{"formula": "trigonal AlGaInSb3", "sg": "P3m1", "xc": "LDA", "volume of the conventional unit cell (Z = 1) [Å³]": 178.9}
{"formula": "orthorhombic AlCoScSi", "sg": "Cmc21", "xc": "r2SCAN", "volume of the conventional unit cell [Å³]": 234.2, "number of atoms in the cell": 16}
{"formula": "Sr4CaHg", "sg": "P4/mmm", "xc": "rev-vdW-DF2", "volume of the conventional unit cell (6 atoms) [Å³]": 258.5}
{"formula": "orthorhombic Pb4V2O21Se6", "sg": "Fdd2", "xc": "r²SCAN0", "volume of the conventional unit cell (264 atoms) [Å³]": 4008, "volume per atom [Å³]": 15.18}
{"formula": "trigonal ZnSbP", "sg": "P3m1", "xc": "rSCAN", "volume of the conventional unit cell (3 atoms) [Å³]": 59.92}
{"formula": "rhombohedral HgPbF6", "sg": "R-3", "xc": "r²SCAN+rVV10", "volume of the conventional unit cell (hexagonal axes) [Å³]": 366.2, "number of atoms in the cell": 24}
{"formula": "Ti3Si3N8", "sg": "Pm", "xc": "PET-MAD-S 1.6 (machine-learned potential)", "volume of the conventional unit cell (Z = 1) [Å³]": 167.2, "volume per atom [Å³]": 11.94}
{"formula": "ZrMoN2", "sg": "R-3m", "xc": "PW91", "volume of the conventional unit cell (hexagonal axes) [Å³]": 133.6, "number of formula units Z": 3}
{"formula": "tetragonal AgIrY2C", "sg": "P4/mmm", "xc": "PET-OMat-S (machine-learned potential)", "volume of the conventional unit cell (5 atoms) [Å³]": 97.74}
{"formula": "monoclinic Nb2Mg2O7", "sg": "C2/m", "xc": "HSE06", "volume of the conventional unit cell [Å³]": 296.4, "number of formula units Z": 2, "volume per atom [Å³]": 13.47}
{"formula": "rhombohedral Zn3HgS3Se", "sg": "R3m", "xc": "HSE06", "volume of the conventional unit cell (hexagonal axes) [Å³]": 531.9, "number of formula units Z": 3}
{"formula": "tetragonal GaHg2CuS4", "sg": "I-42m", "xc": "HSE06", "volume of the conventional unit cell [Å³]": 356.1, "number of atoms in the cell": 16}
{"formula": "Pt3Cd", "sg": "Cmmm", "xc": "r2SCAN", "volume of the conventional unit cell (Z = 2) [Å³]": 128.1}
{"formula": "orthorhombic In4Pd2Ba", "sg": "Pnma", "xc": "r2SCAN", "volume of the conventional unit cell [Å³]": 687.1, "number of atoms in the cell": 28, "volume per atom [Å³]": 24.54}
{"formula": "hexagonal AlNi", "sg": "P-6m2", "xc": "PET-OMat-S (machine-learned potential)", "volume of the conventional unit cell [Å³]": 25.00, "number of formula units Z": 1, "volume per atom [Å³]": 12.50}
{"formula": "monoclinic PtV5", "sg": "C2/m", "xc": "PBEsol", "volume of the conventional unit cell [Å³]": 158.2, "number of formula units Z": 2}
{"formula": "monoclinic Zn3Mg2O5", "sg": "Cm", "xc": "PBEsol", "volume of the conventional unit cell [Å³]": 236.3, "number of formula units Z": 2, "volume per atom [Å³]": 11.81}
{"formula": "Laves phase Bi2Rb", "xc": "PET-OMAD-S (machine-learned potential)", "volume of the conventional unit cell (Z = 8) [Å³]": 861.6, "volume per atom [Å³]": 35.90}
{"formula": "orthorhombic Zr2Hf2CN3", "sg": "Pmmm", "xc": "AM05", "volume of the conventional unit cell [Å³]": 94.04, "number of formula units Z": 1}
{"formula": "tetragonal Bi2Sr2RbK", "sg": "P4mm", "xc": "PBEsol", "volume of the conventional unit cell [Å³]": 273.0, "number of formula units Z": 1}
{"formula": "LuScTa2O8", "sg": "P2", "xc": "SevenNet-0 (machine-learned potential)", "volume of the conventional unit cell [Å³]": 148.2, "number of formula units Z": 1}
{"formula": "trigonal AgNbTaS4", "sg": "P3m1", "xc": "rVV10", "volume of the conventional unit cell [Å³]": 135.7, "number of formula units Z": 1}
{"formula": "orthorhombic SnAl3Ta2", "sg": "Fmmm", "xc": "HSE06", "volume of the conventional unit cell (24 atoms) [Å³]": 520.0}
{"formula": "hexagonal MoSiC2", "sg": "P63mc", "xc": "PBE", "volume of the conventional unit cell (Z = 2) [Å³]": 93.94, "volume per atom [Å³]": 11.74}
{"formula": "tetragonal ZnFe2La7", "sg": "P4/mbm", "xc": "PBE", "volume of the conventional unit cell [Å³]": 571.6, "number of atoms in the cell": 20}
{"formula": "Ca2Pd3Pt3Al4", "sg": "Cmmm", "xc": "PBEsol", "volume of the conventional unit cell (Z = 2) [Å³]": 418.1}
{"formula": "rhombohedral AgY4Si3As2", "sg": "R-3m", "xc": "r2SCAN", "volume of the conventional unit cell (hexagonal axes, Z = 6) [Å³]": 1313, "volume per atom [Å³]": 21.88}
{"formula": "SrSe4", "sg": "C2/c", "xc": "PBEsol", "volume of the conventional unit cell (20 atoms) [Å³]": 508.6, "volume per atom [Å³]": 25.43}
{"formula": "orthorhombic Cs4F3Br", "sg": "Pmmm", "xc": "vdW-DF-cx", "volume of the conventional unit cell (8 atoms) [Å³]": 257.0, "volume per atom [Å³]": 32.13}
{"formula": "trigonal Ti6N2O", "sg": "P-31m", "xc": "rMS-RPBEl", "volume of the conventional unit cell (Z = 1) [Å³]": 112.0}
{"formula": "rhombohedral Sn2Rb2O3", "sg": "R-3m", "xc": "LDA", "volume of the conventional unit cell (hexagonal axes, Z = 3) [Å³]": 453.1}
{"formula": "rhombohedral V3TiLaBa3O12", "sg": "R-3m", "xc": "r2SCAN", "volume of the conventional unit cell (hexagonal axes, 60 atoms) [Å³]": 736.2}